Task: estimate the PBEsol result for Ti4RuAu (P4/mmm) (uniaxial [001] strain of +2.4%).
Answer: reflectance at 589 nm 61.33 %, refractive index at 589 nm 3.690, extinction coefficient at 589 nm 4.021, refractive index at 193 nm 1.146 and extinction coefficient at 193 nm 2.402

Q: What does r2SCAN give for TlPb2SbO6 (C2/c)?
A: The nearest neighbours (Sb–O) is 1.98 Å, the nearest neighbours (Tl–O) is 2.24 Å and the nearest neighbours (Pb–O) is 2.42 Å.

Task: estimate the r2SCAN+U+rVV10 result for CsTl2MnCl5 (I4/mcm).
Answer: vibrational free energy (50 K) 18 meV/atom, vibrational free energy (100 K) 9 meV/atom, vibrational free energy (200 K) -24 meV/atom, vibrational free energy (298 K) -68 meV/atom, vibrational free energy (600 K) -248 meV/atom and vibrational free energy (1000 K) -546 meV/atom

Q: What does LDA give for Ir substituting for Ta in M'-YTaO4 (P2/c) (1 in 4) (remark: doubtful: it includes the strain energy of another functional's geometry)?
A: The substitution energy is 9.41 eV.

Q: What does r2SCAN give for LiGdH2O (Pnma)?
A: The shear modulus is 51 GPa and the Young's modulus is 128 GPa.

Task: estimate the r2SCAN result for arsenic replacing phosphorus (As_P) in Cs2PSe5 (P-1) (1 out of 4).
Answer: lattice constant a 7.514 Å, lattice constant b 7.625 Å, lattice constant c 10.35 Å, mean distance from the doped site to its 4 nearest neighbours 2.338 Å and change in volume per atom 0.514 %

Task: estimate the r2SCAN+rVV10 result for InCrS3 (P21/m).
Answer: electron mass (along b) 0.67 m_e, electron mass (along [10−1]) 0.71 m_e and electron mass (at 17° from [101]) 23 m_e

Q: What does r2SCAN give for Ra3CaSn2O6 (P-3m1)?
A: The electron mass (in the ab plane) is 0.48 m_e and the electron mass (along c) is 1.7 m_e.